{"compound": "Nb5Mo4Fe", "space_group": "P4/mmm", "system": "(110) surface, 9.0 Å film", "method": "HISS", "remark": "doubtful", "density of states within about 0.2 eV of the Fermi level [states/eV per atom]": 0.472}
{"compound": "InNSc2", "space_group": "P6_3/mmc, hexagonal", "system": "constrained to the Y2InN lattice", "method": "r²SCAN", "density of states within about 0.2 eV of the Fermi level [states/eV per atom]": 0.646}
{"compound": "CuFe2Se4", "space_group": "C2/m, monoclinic", "method": "PBEsol+SOC", "remark": "doubtful: the result may owe much to the strain of another method's geometry", "density of states within about 0.2 eV of the Fermi level [states/eV per atom]": 1.022, "largest spin moment on one atom [μB]": 2.062}
{"compound": "FH3Tl4", "space_group": "I4/mmm, tetragonal", "method": "WC", "density of states within about 0.2 eV of the Fermi level [states/eV per atom]": 0.186}
{"compound": "Au8CrZr", "space_group": "P4/m, tetragonal", "method": "WC", "density of states within about 0.2 eV of the Fermi level [states/eV per atom]": 0.407, "largest spin moment on one atom [μB]": 3.540}
{"compound": "Al2CuNi3Ti2", "space_group": "P-4m2, tetragonal", "method": "r²SCAN-L", "density of states within about 0.2 eV of the Fermi level [states/eV per atom]": 0.719}
{"compound": "Ru3Zr5", "space_group": "P4/mmm, tetragonal", "system": "constrained to the Ti5Ru3 lattice", "method": "r²SCAN", "density of states within about 0.2 eV of the Fermi level [states/eV per atom]": 0.541}
{"compound": "Nb5Ag2", "space_group": "I4/mmm", "system": "+2.4% biaxial strain in the (110) plane", "method": "r²SCAN", "density of states within about 0.2 eV of the Fermi level [states/eV per atom]": 0.861, "energy relative to the unstrained cell [meV/atom]": 11.32, "mean in-plane stress, positive in tension [GPa]": 4.146}